First-principles data

DFT-r2SCAN run on Cu2CdGeTe2S2 (space group C2) finished: constant-volume specific heat capacity at 298 K = 0.298 J/g·K
DFT-r2SCAN run on orthorhombic Ba2BiScO5 (space group Cmc21, orthorhombic) finished: electronic band gap at the r2SCAN level without SOC = 2.41 eV
DFT-HSE06 run on orthorhombic BaCr2O4 (space group Pmmn, orthorhombic) finished: high-frequency dielectric constant = 4.06, optical refractive index = 2.01, linear birefringence = 0.111, normal-incidence reflectivity from ε∞ = 0.113, electronic polarisability = 11.4 Å³ per formula unit
DFT (LDA) run on monoclinic I (space group P2/c, monoclinic), (001) biaxial strain, ε = -2% finished: lowest zone-center optical phonon frequency (negative if imaginary) = 34.12 cm⁻¹
HISS run on rhombohedral Zr2Mo3Ir (space group R-3m, rhombohedral), +3% [11-20]/[1-100] shear strain finished: DOS near EF (about ±0.2 eV) = 0.575 states/eV per atom, E_strain = 3.161 meV/atom, σ_shear = 1.910 GPa
r²SCAN+U run on tetragonal FeVSbO6 (space group P42nm, tetragonal) finished: second-order elastic constant C11 = 295 GPa, second-order elastic constant C12 = 186 GPa, second-order elastic constant C13 = 165 GPa, second-order elastic constant C33 = 432 GPa, second-order elastic constant C44 = 122 GPa, second-order elastic constant C66 = 214 GPa
DFT-r2SCAN run on LaCoSn2 (space group Cmcm) finished: calculated band gap Eg = 0.0 eV
r²SCAN+rVV10 run on BS2 (space group P21/c) finished: u_rms(B) along a at 298 K = 0.135 Å, square root of the b-axis mean-square displacement of B at 298 K = 0.106 Å, rms displacement of B along c at 298 K = 0.154 Å, u_rms(S) along a at 298 K = 0.132 Å, square root of the b-axis mean-square displacement of S at 298 K = 0.110 Å, rms displacement of S along c at 298 K = 0.190 Å
r²SCAN+rVV10 run on CsTe4Se2 (space group P1) finished: distance to the convex hull = 56 meV/atom, cohesive energy Ec = 2.65 eV per atom, calculated density = 5.07 g cm⁻³, E_form (SOC) = -0.334 eV per atom
r²SCAN with HSE06 band edges run on orthorhombic Ba2AgSi3 (space group Fddd, orthorhombic), N-for-Si substitution, at (0.12, 0.47, 0.12), Wyckoff 16f, defect E_form minimized over allowed chemical potentials finished: defect formation enthalpy with the Fermi energy at midgap = 2.26 eV
DFT-r2SCAN run on triclinic Cr2RuSe4 (space group P-1, triclinic) finished: B/G = 1.49, speed of longitudinal sound waves = 3.50 km/s, transverse acoustic velocity = 2.09 km/s, mean sound speed = 2.31 km/s, characteristic Debye temperature Θ = 250 K, κph,min = 0.57 W m⁻¹ K⁻¹
DFT-r2SCAN run on orthorhombic CeScS3 (space group Cmcm, orthorhombic) finished: N(EF) = 0.093 per eV per atom
DFT-r2SCAN run on tetragonal TlIO4 (space group I41/a, tetragonal), evaluated at temperature T = 300 K finished: cubic anharmonic force as a percentage of the harmonic force at classical thermal displacements = 17, percentage share of four-phonon interactions in the scattering of heat-conducting phonons = 21, Wigner coherence term as a percentage of total κL = 28
Boltzmann equation in r²SCAN run on tetragonal Bi2P3N7 (space group P-421m, tetragonal), temperature: 300 finished: r2SCAN direction-averaged lattice thermal conductivity κL at 300 K = 3.59 W m⁻¹ K⁻¹, smallest eigenvalue of the κL tensor at 300 K (r2SCAN-BTE) = 2.47 W m⁻¹ K⁻¹, ratio of maximum to minimum directional lattice thermal conductivity at 300 K from the Boltzmann transport equation with the r2SCAN functional = 1.68, mean fractional phonon linewidth ⟨Γ/ω⟩ at T = 300 K from r²SCAN = 1.5 %, wave-like tunneling fraction of the lattice thermal conductivity at 300 K from the Boltzmann transport equation with r2SCAN = 14.81 %
r²SCAN+rVV10 run on tetragonal Mo3B2(110)/cubic ZnS(110) (remark: this method failed a lab check: work of separation) finished: work of interfacial separation = 2.45 J/m2
r²SCAN shifted to the HSE06 gap run on tetragonal Ca5Au2N4 (space group P4/ncc, tetragonal) finished: calculated onset–gap separation (E_onset − E_gap) = 0.04 eV, direct absorption edge (α = 10 μm⁻¹) = 2.40 eV, α at 589 nm (direct transitions only) = 4.8 per μm, limiting efficiency of a 0.5-micrometre-thick solar cell based on the direct absorption spectrum = 31.4 %